| crystal | symmetry | system | functional | remark | result |
|---|---|---|---|---|---|
| K$_4$SnO$_4$ | P$\bar{1}$, triclinic | O self-interstitial | r2SCAN with HSE06 band edges | - | (0/+) thermodynamic transition level above the valence band edge 0.65 eV; (0/+) thermodynamic transition level below the conduction band edge 3.36 eV; (-/0) thermodynamic transition level above the valence band edge 2.29 eV; (-/0) thermodynamic transition level below the conduction band edge 1.72 eV; (2-/-) thermodynamic transition level above the valence band edge 3.39 eV; (2-/-) thermodynamic transition level below the conduction band edge 0.62 eV |
| Mg4TiN4 | P-1 | N vacancy, site 2i at 0.34 0.32 0.53 | r2SCAN with HSE06 band edges | - | (2+/3+) thermodynamic transition level above the valence band edge 0.44 eV; (2+/3+) thermodynamic transition level below the conduction band edge 2.35 eV; (+/2+) thermodynamic transition level above the valence band edge 1.32 eV; (+/2+) thermodynamic transition level below the conduction band edge 1.47 eV; (0/+) thermodynamic transition level above the valence band edge 2.59 eV; (0/+) thermodynamic transition level below the conduction band edge 0.19 eV |
| CuGaSeS | I212121 | Cu vacancy | HSE06 hybrid DFT | - | (-/0) thermodynamic transition level above the valence band edge 0.06 eV; (-/0) thermodynamic transition level below the conduction band edge 1.68 eV |
| FeSbSe | P21/c | Br on Se's site | r2SCAN with HSE06 band edges | - | (0/+) thermodynamic transition level above the valence band edge 0.64 eV; (0/+) thermodynamic transition level below the conduction band edge 0.53 eV |
| RbBSe$_3$ | P2$_1$/c, monoclinic | Br-on-Se substitution, on the 4e position, fractional coordinates 0.04, 0.69, 0.86 | r2SCAN+rVV10 with HSE06 band edges | - | (-/0) thermodynamic transition level above the valence band edge 1.36 eV; (-/0) thermodynamic transition level below the conduction band edge 1.14 eV |
| Li$_2$ScIO$_6$ | R3, rhombohedral | O monovacancy, site 9b, x/a = 0.05, y/b = 0.68, z/c = 0.29 | r2SCAN with HSE06 band edges | further charges may be stable | (+/2+) thermodynamic transition level above the valence band edge 1.96 eV; (+/2+) thermodynamic transition level below the conduction band edge 2.71 eV; (0/+) thermodynamic transition level above the valence band edge 2.15 eV; (0/+) thermodynamic transition level below the conduction band edge 2.52 eV |
| Li$_2$In$_2$SiSe$_6$ | Cc, monoclinic | Cr-on-Li substitution, site 4a: 0 0.1 0 | r2SCAN+rVV10 with HSE06 band edges | - | (+/2+) thermodynamic transition level above the valence band edge 0.25 eV; (+/2+) thermodynamic transition level below the conduction band edge 2.21 eV; (0/+) thermodynamic transition level above the valence band edge 1.71 eV; (0/+) thermodynamic transition level below the conduction band edge 0.75 eV |
| SrCuTeF | P4/nmm | I on Te's site | r2SCAN with HSE06 band edges | - | (-/+) thermodynamic transition level above the valence band edge 1.85 eV; (-/+) thermodynamic transition level below the conduction band edge 0.69 eV |
| amorphous Ta2O5 | - | Eu on Ta's site, mean over sites | r2SCAN meta-GGA | the same calculation in HSE06 failed its lab check; a learned potential made the glass | (-/0) thermodynamic transition level above the valence band edge 1.23 eV; (2-/-) thermodynamic transition level above the valence band edge 0.65 eV; (3-/2-) thermodynamic transition level above the valence band edge 2.85 eV; (2-/0) thermodynamic transition level above the valence band edge 0.94 eV |
| Cs$_2$CdSn$_3$Se$_8$ | P2$_1$2$_1$2$_1$, orthorhombic | Cs monovacancy, site 4a: 0.25 0.88 0.05 | r2SCAN+rVV10 with HSE06 band edges | further charges may be stable | (-/0) thermodynamic transition level above the valence band edge 0.49 eV; (-/0) thermodynamic transition level below the conduction band edge 1.53 eV |
| ordered AlSb$_{0.5}$As$_{0.5}$ | I$\bar{4}$2d, tetragonal | C-on-Sb substitution | r2SCAN+rVV10 with HSE06 band edges | - | (-/0) thermodynamic transition level above the valence band edge 0.04 eV; (-/0) thermodynamic transition level below the conduction band edge 1.79 eV |
| 2H-MoS$_2$ | P6$_3$/mmc, hexagonal | Mg-on-Mo substitution | r2SCAN+rVV10 with HSE06 band edges | further charges may be stable | (-/0) thermodynamic transition level above the valence band edge 0.33 eV; (-/0) thermodynamic transition level below the conduction band edge 1.14 eV; (2-/-) thermodynamic transition level above the valence band edge 0.88 eV; (2-/-) thermodynamic transition level below the conduction band edge 0.59 eV |
| In$_3$AsSe$_6$ | P$\bar{1}$, triclinic | Se-on-In antisite, Wyckoff position 2i (0.35, 0.64, 0.64) | HSE06 hybrid DFT | - | (-/+) thermodynamic transition level above the valence band edge 0.75 eV; (-/+) thermodynamic transition level below the conduction band edge 0.66 eV |
| amorphous Al$_2$O$_3$ | - | Os-on-Al substitution, mean across sites | HSE06 hybrid DFT | this method failed its lab check; a learned potential made the glass | (-/0) thermodynamic transition level above the valence band edge 3.86 eV; (-/0) thermodynamic transition level below the conduction band edge 1.61 eV |
| KCdSb | P4/nmm, tetragonal | Sb monovacancy | HSE06 hybrid DFT | further charges may be stable | (0/+) thermodynamic transition level above the valence band edge 0.36 eV; (0/+) thermodynamic transition level below the conduction band edge 0.01 eV |
| SrBiO2Br | Cmcm | N on O's site | DD-RSH-CAM | - | (2+/3+) thermodynamic transition level above the valence band edge 1.02 eV; (2+/3+) thermodynamic transition level below the conduction band edge 4.25 eV; (-/0) thermodynamic transition level above the valence band edge 2.32 eV; (-/0) thermodynamic transition level below the conduction band edge 2.95 eV |
| CuGaTeSe | Cc, monoclinic | Fe-on-Cu substitution | r2SCAN+rVV10 with HSE06 band edges | - | (0/+) thermodynamic transition level above the valence band edge 0.61 eV; (0/+) thermodynamic transition level below the conduction band edge 0.74 eV |
| amorphous SiO2 | - | Cl on O's site, mean over sites | HSE06 hybrid DFT | this method failed its lab check; a learned potential made the glass; HSE06 spreads holes too much in silica | (-/0) thermodynamic transition level above the valence band edge 4.75 eV; (-/0) thermodynamic transition level below the conduction band edge 2.74 eV; (-/+) thermodynamic transition level above the valence band edge 4.88 eV; (-/+) thermodynamic transition level below the conduction band edge 2.62 eV |
| ZnAs$_2$O$_4$ | P2$_1$/c, monoclinic | Se-on-As substitution, on the 4e position, fractional coordinates 0.49, 0.72, 0.91 | r2SCAN+rVV10 with HSE06 band edges | further charges may be stable | (-/+) thermodynamic transition level above the valence band edge 2.80 eV; (-/+) thermodynamic transition level below the conduction band edge 2.05 eV |
| AgHg$_2$InSe$_4$ | Cm, monoclinic | In monovacancy | HSE06 hybrid DFT | - | (0/+) thermodynamic transition level above the valence band edge 0.23 eV; (0/+) thermodynamic transition level below the conduction band edge 0.00 eV |
| Li$_2$CdSiS$_4$ | Pmn2$_1$, orthorhombic | N-on-S substitution, site 2a: 0 0.69 0.34 | HSE06 hybrid DFT | - | (+/2+) thermodynamic transition level above the valence band edge 0.58 eV; (+/2+) thermodynamic transition level below the conduction band edge 3.28 eV; (0/+) thermodynamic transition level above the valence band edge 0.64 eV; (0/+) thermodynamic transition level below the conduction band edge 3.22 eV; (-/0) thermodynamic transition level above the valence band edge 1.22 eV; (-/0) thermodynamic transition level below the conduction band edge 2.65 eV |
| Sr2Bi2O2S3 | C2/m | S vacancy, site 4i at 0.37 0 0.29 | r2SCAN with HSE06 band edges | further charges may be stable | (0/2+) thermodynamic transition level above the valence band edge 1.14 eV; (0/2+) thermodynamic transition level below the conduction band edge 0.94 eV; (2-/0) thermodynamic transition level above the valence band edge 1.73 eV; (2-/0) thermodynamic transition level below the conduction band edge 0.35 eV |
| 4H-SiC | P6$_3$mc, hexagonal | vacancy–S complex (V$_\text{C}$–S$_\text{C}$) | HSE06 hybrid DFT | S_C–v_C(+4) may not be converged | (3+/4+) thermodynamic transition level above the valence band edge 0.54 eV; (3+/4+) thermodynamic transition level below the conduction band edge 2.60 eV |
| ordered AgTe$_{0.5}$S$_{1.5}$ | Cc, monoclinic | Ag-on-Te antisite | r2SCAN with HSE06 band edges | - | (-/0) thermodynamic transition level above the valence band edge 1.13 eV; (-/0) thermodynamic transition level below the conduction band edge 1.14 eV |
| Cs$_3$Pr$_2$PmS$_6$ | C2/m, monoclinic | N-on-S substitution, Wyckoff position 8j (0.23, 0.34, 0.69) | DD-RSH-CAM | 4f levels left out | (2+/3+) thermodynamic transition level above the valence band edge 0.42 eV; (2+/3+) thermodynamic transition level below the conduction band edge 3.29 eV; (+/2+) thermodynamic transition level above the valence band edge 1.71 eV; (+/2+) thermodynamic transition level below the conduction band edge 1.99 eV; (-/+) thermodynamic transition level above the valence band edge 1.77 eV; (-/+) thermodynamic transition level below the conduction band edge 1.94 eV |
| AcCl3 | P63/m | Sr on Ac's site | r2SCAN+rVV10 with HSE06 band edges | further charges may be stable | (-/0) thermodynamic transition level above the valence band edge 1.41 eV; (-/0) thermodynamic transition level below the conduction band edge 4.96 eV |
| Sc$_3$GaTe$_6$ | Cmc2$_1$, orthorhombic | interstitial H atom | HSE06 hybrid DFT | - | (-/+) thermodynamic transition level above the valence band edge 0.32 eV; (-/+) thermodynamic transition level below the conduction band edge 0.74 eV |
| HfO$_2$ | P4$_2$/nmc, tetragonal | Hf self-interstitial | r2SCAN with HSE06 band edges | further charges may be stable | (3+/4+) thermodynamic transition level above the valence band edge 4.23 eV; (3+/4+) thermodynamic transition level below the conduction band edge 2.14 eV; (2+/3+) thermodynamic transition level above the valence band edge 4.24 eV; (2+/3+) thermodynamic transition level below the conduction band edge 2.13 eV; (+/2+) thermodynamic transition level above the valence band edge 4.65 eV; (+/2+) thermodynamic transition level below the conduction band edge 1.72 eV |
| Sr$_2$YAg$_5$S$_6$ | C2/m, monoclinic | S monovacancy, Wyckoff position 4i (0.16, 0, 0.11) | DD-RSH-CAM | - | (0/2+) thermodynamic transition level above the valence band edge 0.92 eV; (0/2+) thermodynamic transition level below the conduction band edge 1.83 eV; (-/0) thermodynamic transition level above the valence band edge 2.63 eV; (-/0) thermodynamic transition level below the conduction band edge 0.13 eV |
| titanite-type CaGe2O5 | C2/c | interstitial H | HSE06 hybrid DFT | - | (-/+) thermodynamic transition level above the valence band edge 4.24 eV; (-/+) thermodynamic transition level below the conduction band edge 0.39 eV |
| ordered CaSe$_{0.2}$S$_{0.8}$ | C2/m, monoclinic | interstitial H atom | DD-RSH-CAM | - | (-/+) thermodynamic transition level above the valence band edge 2.51 eV; (-/+) thermodynamic transition level below the conduction band edge 1.48 eV |
| monoclinic ZrO$_2$ | - | Hf–Cl complex (Hf$_\text{Zr}$–Cl$_\text{O}$) | r2SCAN meta-GGA | - | (0/+) thermodynamic transition level above the valence band edge 4.05 eV |